Calculated properties

compound; space group; functional; result
TaVO4; Cmmm; PBE; cell volume (Z = 2) 135.4 Å³
Be4CdTe5; I-4m2; PET-OMAD-S+D3(BJ) (machine-learned potential); "volume of the unit cell 467.0 Å³; number of formula units Z 2"
HfBaN2O8; C2/m; SevenNet-0+D3(BJ) (machine-learned potential); "conventional cell volume 322.5 Å³; number of formula units Z 2"
In3YO6; R3; MACE-MPA-0 (machine-learned potential); conventional cell volume (hexagonal axes, Z = 3) 410.8 Å³
full-Heusler SnPt2Sc; -; PET-OMat-S (machine-learned potential); "cell volume V 289.8 Å³; number of atoms in the cell 16"
Fe4PrB4; P42/n; r2SCAN; volume of the unit cell (18 atoms) 197.3 Å³
Si2O3(OH)2·3H2O; P1; r2SCAN; "volume of the unit cell 202.9 Å³; number of atoms in the cell 18; volume per atom 11.27 Å³"
Re2SnO9; C2/c; r2SCAN; "unit cell volume 761.3 Å³; number of atoms in the cell 48"
RbCrCl3; Pm-3m; r2SCAN+rVV10; "cell volume V 120.4 Å³; number of atoms in the cell 5"
Co4GeSi; Pbam; r2SCAN; "unit cell volume 264.0 Å³; number of formula units Z 4"
VKO2; C2/m; r2SCAN+U; "unit cell volume 98.96 Å³; number of atoms in the cell 8; volume per atom 12.37 Å³"
Hg2SeTe; P-4m2; PET-OMAD-S (machine-learned potential); "unit-cell volume 126.9 Å³; number of formula units Z 1"